Simulation summary

DFT (r2SCAN) predicts that Hf2Ru2SiGe (space group P-6m2) (1 + 1 superlattice) has a calculated energy gap of 0.00 eV.
DFT (r2SCAN) predicts that Sc7NCl12 (space group R-3) has a formation energy per atom of -2.23 eV atom⁻¹.
r²SCAN+rVV10 with HSE06 band edges predicts that silicon on the phosphorus site (Si_P) in wurtzite indium(III) phosphide (in the growth that favours it most) has a formation energy in the 0 charge state with the Fermi level at the valence band maximum of 1.62 eV and a formation energy in the -1 charge state with the Fermi level at the valence band maximum of 1.71 eV.
DFT (r2SCAN) gives TiV5Mo2 (space group I4/mmm) a cell volume per atom of 14.3 A^3/atom.
DFT (r2SCAN) gives LaAu4Cd2 (space group I4/mmm) a plasma frequency of 5.01 eV, a root mean square (RMS) electron velocity on the Fermi surface of 7.09 ×10⁵ m/s, a ρ·λ of 15.0 ×10⁻¹⁶ Ω m², a minimum plasma frequency of 4.91 eV, a Drude plasma energy (maximum over directions) of 5.21 eV and a resistivity–mean free path product along the best axis of 14.1 ×10⁻¹⁶ Ω m².
DFT (r2SCAN) predicts that Li2ScHfPd2In2 (space group P-4m2) has a density of electronic states at ε_F of 0.47 per eV per atom.
DFT (r2SCAN) gives MAX-phase Zr2GaC a plasma frequency of 3.92 eV, a root mean square (RMS) electron velocity on the Fermi surface of 5.74 ×10⁵ m/s, a ρ·λ of 19.1 ×10⁻¹⁶ Ω m², a minimum plasma frequency of 1.85 eV, a Drude plasma energy (maximum over directions) of 4.62 eV and a resistivity–mean free path product along the best axis of 14.1 ×10⁻¹⁶ Ω m².
r²SCAN+rVV10 gives C2/c NdNbO4(010) on C2/c LaNbO4(010) a W_sep of 1.88 J/m2, a d_min (film–substrate) of 2.46 Å and an interface dipole (ID) of 0.113 eV.
DFT (r2SCAN) gives NaTiSn(PO4)3 (space group R3c) a cell volume per atom of 13.1 A^3/atom.
DFT (r2SCAN) predicts that AuGe2SiP4 (space group Fmm2) has a Ge-site V_zz of -1.82 ×10²¹ V/m², an electric field gradient asymmetry η at the germanium nucleus of 0.91, an absolute value of the nuclear quadrupole coupling constant of germanium of 8.65 MHz, a highest-frequency Ge NQR line of 1.34 MHz and a Si-site V_zz of -0.70 ×10²¹ V/m².
r²SCAN with HSE06 band edges predicts that Sr3ZnPdO6 (space group R-3c) has a p-type doping limit above the VBM of 0.55 eV and an n-type pinning energy below the conduction band minimum of 1.04 eV.
DFT (r2SCAN) gives V4Sn2CN (space group P-3m1) (remark: metallic, and in good metals electrons carry most of the heat) a ratio of bulk modulus to shear modulus of 2.01, a longitudinal wave velocity of 5.79 km s⁻¹, a transverse sound velocity of 3.16 km s⁻¹, an average speed of sound of 3.53 km s⁻¹, a Debye temperature (Θ_D) of 440 K and a minimal lattice thermal conductivity (k_min) of 1.2 W/(m·K).